crystal  space group  case  method  remark  result
monoclinic copper(II) tetrachloroaluminate  P21/c  -  r²SCAN+rVV10  -  saturation magnetization 0.042 T
orthorhombic Y2Se2S  Cmcm  -  DFT-r2SCAN  -  modulus of rigidity 34.6 GPa; E 89.9 GPa; Poisson ratio (ν) 0.30; theoretical density 4.94 g/cm^3; hydrostatic bulk modulus 74.2 GPa; universal anisotropic index 0.48
dolomite-type BaTi(BO3)2  R-3  -  DFT-r2SCAN  -  highest phonon frequency ω_max 1407 cm^-1; highest LO phonon frequency at Γ 1404 cm^-1; average phonon frequency 507 cm^-1; Debye temperature θD from the average phonon frequency 972 K; largest phonon DOS gap 235 cm^-1; phonon zero-point energy EZP 94.2 meV/atom
tetragonal Ta7Ir6Cu  P4/mmm  -  DFT-r2SCAN  -  modulus of rigidity 103 GPa; E 276 GPa
triclinic CrTiO3  P1  -  DFT-HSE06  -  theoretical bandgap energy 2.09 eV
monoclinic Pb3Sn3SeS5  Cm  biaxially strained by +1.5% in the (100) plane, cell otherwise fixed  DFT-HSE06  -  theoretical bandgap energy 1.09 eV
monoclinic Cu2HgSnTe3S  Cm  -  r²SCAN+rVV10  -  nearest-neighbour bond length d(Cu–S) 2.27 Å; nearest-neighbour bond length d(Sn–S) 2.49 Å; nearest-neighbour bond length d(Cu–Te) 2.56 Å; nearest-neighbour bond length d(Hg–S) 2.63 Å
monoclinic Mg7S2Se2Te3  C2/m  -  MACE-MPA-0 (machine-learned potential)  -  frequency of the lowest Γ-point optical mode (negative values denote imaginary frequencies) -55.03 cm^-1
cubic AuZr4S8  F-43m  197Au Mössbauer spectroscopy  DFT-r2SCAN  -  electric quadrupole splitting at the gold nucleus 0.00 mm/s
monoclinic IrSbSe4  C2/m  CB electrons  HSE06 + SOC  -  Seebeck coefficient (1e+18 cm⁻³ doping, 600 K) -725 μV K⁻¹; Seebeck coefficient (1e+19 cm⁻³ doping, 600 K) -527 μV K⁻¹; Seebeck coefficient (1e+20 cm⁻³ doping, 600 K) -332 μV K⁻¹; Seebeck coefficient (1e+21 cm⁻³ doping, 600 K) -148 μV K⁻¹
hexagonal Au2Ga2Sn  P63/mmc  aluminum-on-gallium substitution (Al_{Ga}), 1 out of 12  DFT-r2SCAN  -  unit-cell parameter a 4.278 Å; unit cell dimension c 12.82 Å; average distance from the impurity site to the 4 nearest atoms 2.590 Å; volume change per atom -0.243 %
TmH2  Fm-3m  -  DFT-r2SCAN  -  Tm 5d partial density of states at the Fermi level per eV per Tm atom 0.53; H 1s partial density of states at the Fermi level per eV per H atom 0.005
Sc3MgCu2  P4/mmm  -  DFT-r2SCAN  -  Cu quadrupolar coupling magnitude 1.68 MHz; frequency of the uppermost Cu NQR line 0.841 MHz
triclinic C6H9N15O4  P-1  -  r²SCAN+rVV10  -  electron effective mass at 16° from the normal to the ac plane 9.9 m_0
Si2CN4(100)/cubic HfO2(110) junction  -  -  r²SCAN+rVV10  -  ideal work of separation (W_sep) 1.97 J/m2; shortest interatomic distance across the interface 1.63 Å; interface dipole 2.00 eV
RbNp2Cl7  Cmmm  -  r²SCAN+rVV10  -  average volume per atom 32.7 A^3/atom
C0.55Si0.45 glass (2.660 g/cc)  -  -  r²SCAN with HSE06's shift  a learned potential made the glass; this method failed a lab check: refractive index  refractive index at 633 nm 2.916
Y2HfO5  Cmcm  (001) surface, 5.4 Å film  vdW-DF-C09  -  surface EA 1.12 eV
orthorhombic Bi3CoO6  Cmc21  -  r²SCAN+U  -  theoretical bandgap energy 1.41 eV
monoclinic LaCuMnSe3  P21/m  -  DFT-r2SCAN  -  occupied Mn 3d band centre relative to the VBM -3.08 eV; electron occupation of the 4p subshell per selenium atom 4.8; occupied Se 4p band centre relative to the VBM -2.92 eV
monoclinic BaLa5Se6  C2/m  -  r²SCAN+rVV10  -  mean Bader charge on barium atoms 1.24 e; mean Bader charge on lanthanum atoms 1.57 e; mean Bader charge on selenium atoms -1.52 e
monoclinic Ag2CdSnS4  Pc  antimony-on-tin substitution (Sb_{Sn})  DFT-HSE06  further charges may be stable  (+1/-1) transition level above the valence band 1.20 eV; (+1/-1) transition level below the conduction band 0.38 eV
InGaS2  Cm  sheet, 3 layers  rev-vdW-DF2  doubtful  surface EA 4.16 eV
cubic MgRhSb  F-43m  -  DFT-r2SCAN  -  modulus of rigidity 37.6 GPa; E 101 GPa; Poisson ratio (ν) 0.34; theoretical density 6.93 g/cm^3; hydrostatic bulk modulus 107 GPa; universal anisotropic index 0.00
MgSc6S8  Fm-3m  -  DFT-r2SCAN  -  Re εr at 633 nm wavelength -0.64; dielectric loss factor ε″ at 633 nm wavelength 1.3
orthorhombic TiGeSi  Cmcm  -  r²SCAN with the coupling to phonons  -  linear specific heat coefficient γel (r2SCAN, incl. any SOC correction) 1.96 mJ/(mol K²)
CaCuIrO5  P-1  -  r²SCAN+U  -  mean Bader charge on calcium atoms 1.63 e; mean Bader charge on copper atoms 1.21 e; mean Bader charge on iridium atoms 2.26 e; mean Bader charge on oxygen atoms -1.02 e
tetragonal TaMoFe  P4/nmm  -  DFT-r2SCAN  -  mean Bader charge on tantalum atoms 0.69 e; mean Bader charge on molybdenum atoms -0.29 e; mean Bader charge on iron atoms -0.40 e
cubic Mn3S4  Fd-3m  -  DFT-r2SCAN  -  density of states at the Fermi level 0.49 per eV per atom
orthorhombic Lu3Ir2Ge3  Cmcm  -  DFT-r2SCAN  -  Re εr at 633 nm wavelength 2.1; dielectric loss factor ε″ at 633 nm wavelength 16
monoclinic NaLi2Bi3S6  C2/m  -  r²SCAN shifted to the HSE06 gap  -  refractive index n at 38° from [100] (λ = 589 nm) 3.22; refractive index at 51° from [001] at a wavelength of 589 nm 3.41; nb(589 nm) 3.44
tetragonal Zn2AuInS4  I-42m  -  DFT-r2SCAN  -  In quadrupolar coupling magnitude 110 MHz; frequency of the uppermost In NQR line 18.4 MHz; zz component of the S electric-field-gradient tensor in its principal axis system 3.52 ×10²¹ V/m²; S quadrupolar asymmetry parameter ηQ 0.46; S quadrupolar coupling magnitude 5.90 MHz; frequency of the uppermost S NQR line 3.05 MHz